{"formula": "Zn8Ti7SiN16", "sg": "#1", "xc": "a learned potential, harmonic, at constant volume, without any electrons' part, on a structure that the potential relaxed and DFT didn't", "harmonic phonon heat capacity at 298 K calculated with a machine-learned potential [J/(mol K)]": 573}
{"formula": "Ta2RhZn", "sg": "#129", "xc": "PET-MAD, harmonic, at constant volume, on a structure that the potential relaxed and DFT didn't", "harmonic phonon heat capacity at 298 K calculated with a machine-learned potential [J/(mol K)]": 96.0}
{"formula": "ScNi4Si3", "sg": "#38", "xc": "PET-MAD, harmonic, at constant volume, on a structure that the potential relaxed and DFT didn't", "harmonic phonon heat capacity at 298 K calculated with a machine-learned potential [J/(mol K)]": 175.2}
{"formula": "La2LuGa4AlO12", "sg": "#142", "xc": "a learned potential, harmonic, at constant volume, on a structure that the potential relaxed and DFT didn't", "harmonic phonon heat capacity at 298 K calculated with a machine-learned potential [J/(mol K)]": 376}
{"formula": "YMgFe2", "sg": "#51", "xc": "PET-OMat, harmonic, at constant volume, on a structure that the potential relaxed and DFT didn't", "harmonic phonon heat capacity at 298 K calculated with a machine-learned potential [J/(mol K)]": 93.6}
{"formula": "Na2BaO", "sg": "#129", "xc": "a learned potential, harmonic, at constant volume, without any electrons' part, on a structure that the potential relaxed and DFT didn't", "harmonic phonon heat capacity at 298 K calculated with a machine-learned potential [J/(mol K)]": 95.6}
{"formula": "CaB2O4", "sg": "#14", "xc": "a learned potential, harmonic, at constant volume, on a structure that the potential relaxed and DFT didn't", "harmonic phonon heat capacity at 298 K calculated with a machine-learned potential [J/(mol K)]": 94.5, "experiment": "CaB2O4 (Pbcn): heat capacity = 103.9 J/(mol K) (298 K)"}
{"formula": "TeS2O8", "sg": "#15", "xc": "a learned potential, harmonic, at constant volume, without any electrons' part, on a structure that the potential relaxed and DFT didn't", "harmonic phonon heat capacity at 298 K calculated with a machine-learned potential [J/(mol K)]": 174}
{"formula": "Cu2Ge2Te3", "sg": "P31", "xc": "PET-MAD, harmonic, at constant volume, on a structure that the potential relaxed and DFT didn't", "harmonic phonon heat capacity at 298 K calculated with a machine-learned potential [J/(mol K)]": 167.3}
{"formula": "Bi4As2S3", "sg": "#164", "xc": "PET-MAD, harmonic, at constant volume, on a structure that the potential relaxed and DFT didn't", "harmonic phonon heat capacity at 298 K calculated with a machine-learned potential [J/(mol K)]": 216.0}
{"formula": "YCrTeO6", "sg": "#149", "xc": "a learned potential, harmonic, at constant volume, without any electrons' part, on a structure that the potential relaxed and DFT didn't", "harmonic phonon heat capacity at 298 K calculated with a machine-learned potential [J/(mol K)]": 159.3}
{"formula": "Sc3Se4", "sg": "Cmmm", "xc": "a learned potential, harmonic, at constant volume, without any electrons' part, on a structure that the potential relaxed and DFT didn't", "harmonic phonon heat capacity at 298 K calculated with a machine-learned potential [J/(mol K)]": 163.8}
{"formula": "AgAuRu2Se5", "sg": "#29", "xc": "PET-MAD, harmonic, at constant volume, on a structure that the potential relaxed and DFT didn't", "harmonic phonon heat capacity at 298 K calculated with a machine-learned potential [J/(mol K)]": 212.4}
{"formula": "Hf2Zr3Ir3", "sg": "#193", "xc": "a learned potential, harmonic, at constant volume, on a structure that the potential relaxed and DFT didn't", "harmonic phonon heat capacity at 298 K calculated with a machine-learned potential [J/(mol K)]": 192.8}
{"formula": "NdZr3Ta2", "sg": "#129", "xc": "PET-OMat, harmonic, at constant volume, on a structure that the potential relaxed and DFT didn't", "harmonic phonon heat capacity at 298 K calculated with a machine-learned potential [J/(mol K)]": 146.4}
{"formula": "AlHf3N5", "sg": "#12", "xc": "PET-MAD, harmonic, at constant volume, on a structure that the potential relaxed and DFT didn't", "harmonic phonon heat capacity at 298 K calculated with a machine-learned potential [J/(mol K)]": 162.9}
{"formula": "Ba2La2NbAs5", "sg": "#26", "xc": "PET-MAD, harmonic, at constant volume, on a structure that the potential relaxed and DFT didn't", "harmonic phonon heat capacity at 298 K calculated with a machine-learned potential [J/(mol K)]": 241}
{"formula": "Ba2La2NiAs4", "sg": "#14", "xc": "PET-MAD, harmonic, at constant volume, on a structure that the potential relaxed and DFT didn't", "harmonic phonon heat capacity at 298 K calculated with a machine-learned potential [J/(mol K)]": 217.8}
{"formula": "La2Mg3N4", "sg": "#194", "xc": "PET-MAD, harmonic, at constant volume, on a structure that the potential relaxed and DFT didn't", "harmonic phonon heat capacity at 298 K calculated with a machine-learned potential [J/(mol K)]": 186.3}
{"formula": "Li24FeNb7O32", "sg": "#160", "case": "element: Fe", "xc": "a learned potential, harmonic, at constant volume, without any electrons' part, on a structure that the potential relaxed and DFT didn't", "harmonic phonon heat capacity at 298 K calculated with a machine-learned potential [J/(mol K)]": 1184}
{"formula": "Tl2CS3", "sg": "C2/c", "xc": "a learned potential, harmonic, at constant volume, without any electrons' part, on a structure that the potential relaxed and DFT didn't", "harmonic phonon heat capacity at 298 K calculated with a machine-learned potential [J/(mol K)]": 126.6, "experiment": "Tl2CS3 (phase not stated): heat capacity = 136.5 J/(mol K) (298 K)"}
{"formula": "InGa2", "sg": "#166", "xc": "PET-MAD, harmonic, at constant volume, on a structure that the potential relaxed and DFT didn't", "harmonic phonon heat capacity at 298 K calculated with a machine-learned potential [J/(mol K)]": 72.9}
{"formula": "FeInHf2O6", "sg": "#14", "xc": "PET-OMat, harmonic, at constant volume, on a structure that the potential relaxed and DFT didn't", "harmonic phonon heat capacity at 298 K calculated with a machine-learned potential [J/(mol K)]": 199}
{"formula": "CsAuGe2Cl6", "sg": "#205", "xc": "a learned potential, harmonic, at constant volume, without any electrons' part, on a structure that the potential relaxed and DFT didn't", "harmonic phonon heat capacity at 298 K calculated with a machine-learned potential [J/(mol K)]": 233}